| crystal | space group | method | remark | result |
|---|---|---|---|---|
| Sc₃Co₂Si₂ | Pbcm, #57 | r²SCAN | - | distance to the convex hull 42 meV/atom; cohesive energy (E_coh) 5.07 eV/atom; DOS(EF) 0.66 per eV per atom; band-structure Sommerfeld coefficient γ_band 10.92 mJ/(mol K²); ρ 4.56 g/cm3 |
| YbNiAl₂ | Cmcm, #63 | r²SCAN | - | distance to the convex hull 0.0 meV/atom; cohesive energy (E_coh) 4.05 eV/atom; DOS(EF) 1.26 per eV per atom; band-structure Sommerfeld coefficient γ_band 11.84 mJ/(mol K²); ρ 6.75 g/cm3; ΔEf with SOC -0.605 eV/atom |
| Ti₆C₂N | P4₂/mnm, #136 | r²SCAN | - | distance to the convex hull 4 meV/atom; cohesive energy (E_coh) 6.33 eV/atom; DOS(EF) 0.57 per eV per atom; band-structure Sommerfeld coefficient γ_band 12.06 mJ/(mol K²); ρ 4.68 g/cm3 |
| Cs₂Hg₃CdF₁₂ | R-3m, #166 | r²SCAN | - | distance to the convex hull 59 meV/atom; cohesive energy (E_coh) 2.71 eV/atom; DOS(EF) 0.23 per eV per atom; band-structure Sommerfeld coefficient γ_band 9.9 mJ/(mol K²); ρ 5.35 g/cm3; ΔEf with SOC -1.913 eV/atom |
| Ti6Co16Si7 | Fm-3m | r²SCAN | - | constant-volume heat capacity (Cv, 50 K) 72 J/(mol K); constant-volume heat capacity (Cv, 100 K) 296 J/(mol K); constant-volume heat capacity (Cv, 200 K) 545 J/(mol K); constant-volume heat capacity (Cv, 298 K) 629 J/(mol K); constant-volume heat capacity (Cv, 600 K) 699 J/(mol K); constant-volume heat capacity (Cv, 1000 K) 713 J/(mol K) |
| T′-phase lanthanum copper oxide (La2CuO4) | - | PBEsol+DMFT | - | electronic specific heat coefficient Cel/T 2.716 mJ/(mol K²) |
| NiIrCu₁₂ | P-1, #2 | PBEsol+DMFT | - | electronic specific heat coefficient Cel/T 20.02 mJ/(mol K²) |
| RhTi₄S₈ | C2/m, #12 | r²SCAN | - | distance to the convex hull 0.0 meV/atom; cohesive energy (E_coh) 5.11 eV/atom; DOS(EF) 0.46 per eV per atom; band-structure Sommerfeld coefficient γ_band 14.2 mJ/(mol K²); ρ 3.96 g/cm3 |
| amorphous Si₀.₆₀₆C₀.₃₉₄:H (6 at.% H, 2.329 g/cm3) | - | r2SCAN+rVV10 | a learned potential made the glass | vibrational entropy (300 K) 1.52 k_B per atom; energy of zero-point motion 95.9 meV/atom |
| Cs2RuO4 | Pnma | r²SCAN | - | vibrational entropy S_vib at T = 50 K 54.6 J/(mol K); vibrational entropy S_vib at T = 100 K 117.6 J/(mol K); vibrational entropy S_vib at T = 200 K 201.6 J/(mol K); vibrational entropy S_vib at T = 298 K 257.6 J/(mol K); vibrational entropy S_vib at T = 600 K 366.8 J/(mol K); vibrational entropy S_vib at T = 1000 K 452.9 J/(mol K) |
| Cu₃CoS₄ | P-43m, #215 | r²SCAN | - | distance to the convex hull 107 meV/atom; cohesive energy (E_coh) 3.80 eV/atom; DOS(EF) 0.43 per eV per atom; band-structure Sommerfeld coefficient γ_band 8.16 mJ/(mol K²); ρ 4.27 g/cm3 |
| BaYPd₂ | P4/mmm, #123 | r²SCAN | - | distance to the convex hull 38 meV/atom; cohesive energy (E_coh) 4.31 eV/atom; DOS(EF) 0.45 per eV per atom; band-structure Sommerfeld coefficient γ_band 4.28 mJ/(mol K²); ρ 7.31 g/cm3 |